crystal & space group & method & result \\
\hline
Pb1 Ru2 Sn3 & Fmm2, no. 42 & HSE12 & volume of the conventional unit cell (Z = 4) 471.0 Å³ \\
O1 Se1 Te1 & P2$_{1}$/m, no. 11 & LDA & unit cell volume (6 atoms) 110.3 Å³ \\
Ca3 S4 Sr1 & Cmmm, no. 65 & r2SCAN & volume of the conventional unit cell 389.2 Å³; number of formula units Z 2; volume per atom 24.32 Å³ \\
Ag1 Mg1 N1 & Fddd, no. 70 & r2SCAN+rVV10 & unit cell volume 631.2 Å³; number of atoms in the cell 48; volume per atom 13.15 Å³ \\